Simulation summary

According to GGA-PBE, MgScO(BO3) [C2/m] has a cell volume V (28 atoms) of 296.5 Å³.

At the r²SCAN level, V12B16H [Cmm2] shows a cell volume V of 476.8 Å³ and a number of formula units Z of 2.

According to r2SCANh, Sn16TeS31 [R3m] has a cell volume V (hexagonal axes, 144 atoms) of 3429 Å³ and a volume per atom of 23.81 Å³.

According to vdW-DF-C09, SrCd6Zn4 [P-6m2] has a cell volume V (Z = 1) of 223.4 Å³.

According to DFT-LDA, Sn2S [P63/mmc] has a cell volume V of 141.1 Å³ and a number of atoms in the cell of 6.

According to DFT-LDA, Cr2SSe [P4mm] has a cell volume V (4 atoms) of 66.84 Å³ and a volume per atom of 16.71 Å³.

At the GGA-PBE level, Sn2HgSeTe2 [P-3m1] shows a cell volume V of 178.6 Å³, a number of atoms in the cell of 6 and a volume per atom of 29.77 Å³.

At the r²SCAN level, HfRuGe [P-62m] shows a cell volume V of 145.7 Å³ and a number of atoms in the cell of 9.

According to WC, BaSrGa4 [P6/mmm] has a cell volume V of 159.0 Å³ and a number of atoms in the cell of 6.

At the GGA-PBE level, GaAlBN3 [P3m1] shows a cell volume V of 56.89 Å³ and a number of atoms in the cell of 6.

At the r²SCAN level, TlTaSe3 [Pnma] shows a cell volume V of 533.5 Å³ and a number of formula units Z of 4.

At the rVV10 level, Cs2SnP2Se6 [P21/c] shows a cell volume V of 1462 Å³ and a number of formula units Z of 4.

According to SevenNet-l3i5 (machine-learned potential), fcc Ir [Fm-3m] has a cell volume V (4 atoms) of 58.23 Å³ and a volume per atom of 14.56 Å³.

At the PBEsol+D3(BJ) level, LiMgSeH [R-3m] shows a cell volume V (hexagonal axes, 24 atoms) of 409.7 Å³ and a volume per atom of 17.07 Å³.

At the DFT-LDA level, HfSSe [Pnma] shows a cell volume V of 240.8 Å³, a number of formula units Z of 4 and a volume per atom of 20.07 Å³.

At the r2SCAN+rVV10 level, K3BiCd2O6 [C2/m] shows a cell volume V of 360.5 Å³, a number of formula units Z of 2 and a volume per atom of 15.02 Å³.